Q: What does SOGGA give for InGa3P3Sb (P3m1)?
A: The minimum optical phonon frequency ω_min at the Γ point (imaginary modes negative) is 40.54 cm-1.

Q: What does r²SCAN give for Ga2Se2SrTe2 (No. 66)?
A: The minimum optical phonon frequency ω_min at the Γ point (imaginary modes negative) is 35.22 cm-1, the relative permittivity εr (electronic contribution, averaged over directions) is 6.693 and the mean long-wavelength refractive index is 2.587.